Simulation summary

When ZnInSnSe4 in Imma is calculated with r2SCAN+rVV10, the electrons per atom (filled shells, Zn 3d) is 10, the band centre from the Fermi level (filled shells, Zn 3d) is -7.82 eV, the electrons per atom (filled shells, In 5s) is 1.0, the band centre from the Fermi level (filled shells, In 5s) is -7.06 eV, the electrons per atom (filled shells, In 5p) is 1.6 and the electrons per atom (filled shells, Sn 5s) is 1.6.
When triclinic Rh6Ni2Cr3 in No. 2 is calculated with r²SCAN, the electrons per atom (filled shells, Cr 3d) is 4.9, the band centre from the Fermi level (filled shells, Cr 3d) is -2.21 eV, the electrons per atom (filled shells, Ni 3d) is 8.8, the band centre from the Fermi level (filled shells, Ni 3d) is -1.99 eV, the electrons per atom (filled shells, Rh 4d) is 8.2 and the band centre from the Fermi level (filled shells, Rh 4d) is -3.07 eV.
We ran r²SCAN on tetragonal ReMo4V5 in No. 123 and found that its electrons per atom (filled shells, V 3d) is 3.9, its band centre from the Fermi level (filled shells, V 3d) is -1.79 eV, its electrons per atom (filled shells, Mo 4d) is 5.4, its band centre from the Fermi level (filled shells, Mo 4d) is -2.22 eV, its electrons per atom (filled shells, Re 5d) is 6.0 and its band centre from the Fermi level (filled shells, Re 5d) is -2.85 eV.
When triclinic Fe4YCa2SbO12 in No. 2 is calculated with r2SCAN+U, the electrons per atom (filled shells, Sb 5p) is 1.0, the band centre from the valence band top (filled shells, Sb 5p) is -5.31 eV, the electrons per atom (filled shells, O 2p) is 5.2 and the band centre from the valence band top (filled shells, O 2p) is -2.70 eV.